First-principles data

Y2FeNi3Ge4 (P-4m2, #115) by r²SCAN => relative change in magnetic moment per unit volumetric strain, (dM/M)/(dV/V) 0.87, bulk modulus B 126 GPa
W2Ti2S7Se (P3m1, #156), +3% biaxial (0001) strain at constant perpendicular cell length by LDA => N(E) within ~0.4 eV of E_F 0.331 states/eV per atom
Y4SnCSb (Cmcm, #63) by r²SCAN => average volume per atom 25.9 Å³ per atom
LiCuGa2Se3S (Cm, #8) by PET-OMat-S (machine-learned potential) => isotropic shear modulus μ (Hill approximation) 25.70 GPa, isotropic Young's modulus in the Voigt–Reuss–Hill (VRH) scheme 66.01 GPa, maximum phonon frequency at Γ (simulation cell) 396.9 cm⁻¹, formation energy referenced to the I-42m phases of LiCuGa2Se4 and LiCuGa2S4 3.511 meV atom⁻¹, Hill-averaged Poisson ratio 0.284, polycrystalline longitudinal elastic wave velocity v_l 4.352 km/s
MnInSnCl5 (C2/c, #15) by r2SCAN+U+rVV10 shifted to the HSE06 gap => n_∞ 1.97, high-frequency relative permittivity 3.88, refractive index at 589 nm 2.05, long-wavelength birefringence 0.048, birefringence at 589 nm 0.052, Abbe number 17
AgV(SO4)2 (C2/m) by r2SCAN+U => formation enthalpy -1.63 eV/atom
Sr2Ga5Al3 (Ibam, #72) by r²SCAN => R(450 nm) 63 %, R(550 nm) 58 %, R(633 nm) 57 %, R(650 nm) 57 %
Ba4Sr2Ca3 (P-1, #2) by r²SCAN => 5p-projected electron count per Ba site in the occupied bands 6.0, barium 5p band centre (filled states only, valence band top at zero) -14.56 eV